Simulation summary

- CaZr<sub>2</sub>TeO<sub>8</sub> in Cmmm: r2SCAN meta-GGA cell volume V (Z = 2) 307.6 Å³, volume per atom 12.81 Å³
- cubic tin telluride: GGA-PBEsol cell volume V 247.2 Å³, number of formula units Z 4, volume per atom 30.89 Å³
- Pb<sub>3</sub>Sb<sub>2</sub>Te<sub>2</sub>S<sub>4</sub> in R-3m: r²SCAN+rVV10 cell volume V (hexagonal axes) 921.4 Å³, number of atoms in the cell 33
- Sr4TeSe3 in Imma: r2SCAN meta-GGA cell volume V 1046 Å³, number of atoms in the cell 32, volume per atom 32.69 Å³
- Mg2BeCdS4 in R3m: r2SCAN meta-GGA cell volume V (hexagonal axes, Z = 6) 1018 Å³
- Cu3V2O8 in P-1: PBE+U cell volume V (Z = 1) 186.7 Å³
- SbAsO<sub>4</sub> in C2/c: r²SCAN+D4 cell volume V 261.6 Å³, number of formula units Z 4
- copper(II) sulfide (CuS) in P-3m1: r²SCAN+rVV10 cell volume V 198.6 Å³, number of formula units Z 6
- SrAg<sub>2</sub>Au<sub>2</sub> in I4/mmm: r2SCAN meta-GGA cell volume V (10 atoms) 226.6 Å³
- zinc blende gallium phosphide in F-43m: GGA-PBE cell volume V 166.9 Å³, number of formula units Z 4
- FeGeO<sub>2</sub> in P4/nmm: rev-vdW-DF2 (remark: not the ground state) cell volume V 113.1 Å³, number of atoms in the cell 8
- B5P2NSb2 in R3m: r2SCAN meta-GGA cell volume V (hexagonal axes, Z = 3) 396.1 Å³
- Cu<sub>4</sub>As<sub>2</sub>Se in P-6m2: GGA-PBEsol cell volume V (Z = 1) 126.2 Å³
- Na<sub>2</sub>AuC<sub>6</sub> in P-3m1: GGA-PBE cell volume V 139.9 Å³, number of formula units Z 1
- iron oxychloride (FeOCl) in Pmmn: LAK cell volume V 100.2 Å³, number of formula units Z 2, volume per atom 16.70 Å³
- BaFCl in P4/nmm: PBEsol+D3(BJ) cell volume V 132.1 Å³, number of formula units Z 2, volume per atom 22.02 Å³